Simulation summary

formula, space group, system, theory, remark, result
trigonal CdSb2, No. 164, -, r2SCAN+rVV10, -, volume 27.6 Å³/atom
tetragonal V7Ru, No. 139, -3% uniaxial strain along [001], HSE06, -, "density of states within about 0.2 eV of the Fermi level 0.750 states/eV per atom; energy relative to the unstrained cell 4.700 meV/atom; uniaxial stress, positive in tension -4.578 GPa"
trigonal YAg8In3, No. 156, -, r2SCAN, -, resistivity times mean free path along worst axis 28.5 ×10⁻¹⁶ Ω m²
pyrite-type CdS2, No. 205, -, r2SCAN, -, electronic permittivity 6.64; ionic permittivity 6.32; refractive index 2.58; birefringence 0.000; reflectance below the gap 0.194; electronic polarisability 9.96 Å³ per formula unit
film of a-Mg2Nb2O7 on 4H-SiC, -, -, dielectric-dependent PBE0, a learned potential made the glass, computed insulator gap 5.68 eV
cubic WFeSn, No. 216, -, r2SCAN, -, volume 16.6 Å³/atom
monoclinic Ni2PdCu5, No. 12, -, r2SCAN, -, volume 11.6 Å³/atom
beta-zinc molybdenum oxide, -, valence-band holes, r2SCAN + SOC, -, Seebeck coefficient at 600 K (doping 1e+18 per cm³) 815 μV/K; Seebeck coefficient at 600 K (doping 1e+19 per cm³) 617 μV/K; Seebeck coefficient at 600 K (doping 1e+20 per cm³) 418 μV/K; Seebeck coefficient at 600 K (doping 1e+21 per cm³) 221 μV/K
monoclinic RaWF6, No. 12, -, r2SCAN+U shifted to the HSE06 gap, -, refractive index at 589 nm (at 36° from a) 1.61; refractive index at 589 nm (along b) 1.63; refractive index at 589 nm (at 48° from c) 1.66
CaNiGa4, Cmcm, "(010) surface, ending in 2 Ga over Ga", r2SCAN, -, work function 4.16 eV
SrMg2Au2Ge2, R-3m, -, r2SCAN, -, absorption of a small sphere in water (400 to 700 nm) 17 μm²/μm³; absorption of a small sphere in water (700 to 1350 nm) 8.4 μm²/μm³
cubic Rb2CeTeO6, No. 225, -, r2SCAN, -, mean Bader charge (Rb) 0.84 e; mean Bader charge (Ce) 2.41 e; mean Bader charge (Te) 3.39 e; mean Bader charge (O) -1.25 e
Pd12PtZn3, P4/mmm, -, r2SCAN, -, resistivity times mean free path along worst axis 10.3 ×10⁻¹⁶ Ω m²
tetragonal Hf4TiC5, No. 87, -, r2SCAN, -, rms displacement along one axis at 0 K (Hf) 0.025 Å; rms displacement along one axis at 0 K (Ti) 0.038 Å; rms displacement along one axis at 0 K (C) 0.051 Å
K2CeSe3, C2/m, -, HSE06, -, computed least direct gap 2.08 eV; computed band gap with spin-orbit coupling 1.96 eV
VMn3Pd12, P4/mmm, -, r2SCAN, -, elastic constant (C11) 216 GPa; elastic constant (C12) 147 GPa; elastic constant (C13) 138 GPa; elastic constant (C33) 208 GPa; elastic constant (C44) 90.6 GPa; elastic constant (C66) 96.5 GPa
SnP2S6, R3, -, "strained cells' levels (r2SCAN, without spin-orbit coupling)", -, holes' deformation potential 1.1 eV
monoclinic C5H9NO2PbS, No. 4, -, r2SCAN+rVV10, -, elastic constant (C46) 0.1 GPa
wolframite-type manganese(II) molybdate, -, -, r2SCAN+U, -, highest phonon frequency 858 cm-1; highest longitudinal phonon frequency at gamma 857 cm-1; mean phonon frequency 373 cm-1; Debye temperature of the mean phonon frequency 715 K; widest phonon gap 19 cm-1; zero point energy 69.3 meV/atom
tetragonal Zr2TiNi, No. 123, -, PBEsol, -, lowest optical phonon at the zone centre (negative if imaginary) 113.4 cm⁻¹
Co7Ni8Ga, P4/mmm, -, r2SCAN, -, formation energy -0.06 eV/atom
monoclinic Y4MgS7, No. 8, -, r2SCAN, -, static dielectric constant 27.3
monoclinic BaTmFe4O7, No. 4, -, r2SCAN+U, -, "electrons per atom (filled shells, Ba 5p) 5.9; band centre from the valence band top (filled shells, Ba 5p) -12.61 eV; electrons per atom (filled shells, Tm 5d) 1.2; band centre from the valence band top (filled shells, Tm 5d) -4.38 eV; electrons per atom (filled shells, Fe 3d) 6.1; band centre from the valence band top (filled shells, Fe 3d) -4.26 eV"
rhombohedral CsTeCl6, No. 166, -, r2SCAN+rVV10, -, formation energy -1.13 eV/atom
tetragonal Sc2FeZn4Ge2, No. 139, spins alternating (001) planes, HSE06, doubtful: it includes the strain energy of another functional's geometry, energy relative to the ferromagnetic start -2.54 meV per Fe atom
glassy 61.5SiO2–19.2B2O3–9Al2O3–10.3SrO (mol%), -, -, r2SCAN+rVV10, a learned potential made the glass, harmonic heat capacity (100 K) 0.275 J/(g K); harmonic heat capacity (150 K) 0.415 J/(g K); harmonic heat capacity (200 K) 0.535 J/(g K); harmonic heat capacity (250 K) 0.636 J/(g K); harmonic heat capacity (300 K) 0.722 J/(g K); harmonic heat capacity (400 K) 0.856 J/(g K)
tetragonal Ti4CuAg, No. 123, on the lattice of Ti4AuAg, r2SCAN, -, lowest optical phonon at the zone centre (negative if imaginary) 84.48 cm⁻¹
tetragonal Ti2CoIrAs2, No. 115, -, HSE06, -, elastic Debye temperature 419.8 K
hexagonal La7Rh3, No. 186, -, r2SCAN, -, states at the Fermi level 1.04 per eV per atom
monoclinic Al4SiO8, No. 12, "substitutional boron on the silicon site, in the growth that favours it most", r2SCAN with HSE06 band edges, -, formation energy with Fermi level in mid gap 1.82 eV
monoclinic Fe6O11H4, No. 5, -, r2SCAN+U+rVV10, -, formation energy -1.50 eV/atom
orthorhombic SrFeOSe, No. 36, -, r2SCAN, -, hole mass (along a) 5.5 m_e; hole mass (along b) 50 m_e